Computed values

Q: What does r2SCAN meta-GGA give for triclinic ordered SrInAlTe2.5Se1.5 (P1)?
A: The density is 4.748 g/cm³, the mean distance to the nearest neighbour is 2.658 Å, the lattice constant a is 6.862 Å, the lattice constant b is 8.219 Å, the lattice constant c is 8.271 Å and the mean distance from Te to its 2 nearest neighbours is 2.720 Å.

Task: estimate the r2SCAN+rVV10 result for amorphous Ba40Hf30Zr30 oxide (remark: a learned potential made the glass).
Answer: density 6.33 g/cm³

Q: What does r2SCAN meta-GGA give for melt-quenched amorphous FeZrNbB (atomic ratio Fe:Zr:Nb:B = 63:16:5:16) (remark: a learned potential made the glass)?
A: The density is 7.278 g/cm³, the mean bond length is 2.618 Å and the formation energy is -0.0138 eV/atom.

Task: estimate the r2SCAN+U result for monoclinic Li7Mn20O40 (Cm).
Answer: density 4.28 g/cm³ and energy above competing phases 30 meV/atom

Task: estimate the r2SCAN+rVV10 result for monoclinic Sr7W4O19 (C2/m).
Answer: density 7.01 g/cm³, energy above competing phases -14 meV/atom and cohesive energy 6.39 eV/atom

Task: estimate the r2SCAN meta-GGA result for HgAsP (Pna21).
Answer: density 6.75 g/cm³ and cohesive energy 2.22 eV/atom

Task: estimate the r2SCAN+rVV10 result for amorphous Hf83Lu12Al5 oxynitride with 50% N (remark: a learned potential made the glass).
Answer: density 9.73 g/cm³

Q: What does rev-vdW-DF2 give for trigonal ordered VMoSe0.5Te3.5 (P3m1)?
A: The density is 7.133 g/cm³, the mean distance to the nearest neighbour is 2.685 Å, the lattice constant a is 3.525 Å, the lattice constant c is 27.39 Å and the mean distance from the V site to its 6 nearest neighbours is 2.691 Å.

Q: What does DFT (PBEsol) give for Ta4RuCo (I422)?
A: The density is 15.33 g/cm³, the mean distance to the nearest neighbour is 2.603 Å, the lattice constant a is 6.137 Å, the lattice constant c is 5.084 Å and the mean distance from the Ru site to its 10 nearest neighbours is 2.615 Å.

Task: estimate the DFT (PBEsol) result for tetragonal Ca2Cu2CoO2S2 (I4/mmm).
Answer: density 4.887 g/cm³, mean distance to the nearest neighbour 2.222 Å, lattice constant a 3.734 Å, lattice constant c 17.66 Å and mean distance from the Ca site to its 4 nearest neighbours 2.447 Å

Task: estimate the r2SCAN meta-GGA result for rhombohedral Hf4N3 (R3m).
Answer: density 13.5 g/cm³

Task: estimate the r2SCAN meta-GGA result for tetragonal CePt3B (P4mm).
Answer: density 14.89 g/cm³, energy above competing phases -68 meV/atom, cohesive energy 6.41 eV/atom and states at Fermi level 0.48 per eV per atom

Task: estimate the r2SCAN+rVV10 result for tetragonal ordered In0.5Al0.5Se (I4/mcm).
Answer: density 4.91 g/cm³, energy above competing phases 50 meV/atom, cohesive energy 3.73 eV/atom and states at Fermi level 0.02 per eV per atom

Q: What does r2SCAN meta-GGA give for monoclinic Fe6Co (C2/m)?
A: The density is 8.07 g/cm³.

Q: What does r2SCAN+rVV10 give for orthorhombic NaRhBi (Pnma)?
A: The density is 8.46 g/cm³, the energy above competing phases is 70 meV/atom, the cohesive energy is 3.41 eV/atom and the states at Fermi level is 0.41 per eV per atom.

Q: What does r2SCAN+rVV10 give for glassy Sn–Ge–In–O (17.9 at.% Sn, 10.3 at.% Ge, 6.2 at.% In and 65.6 at.% O) (remark: a learned potential made the glass)?
A: The density is 6.12 g/cm³.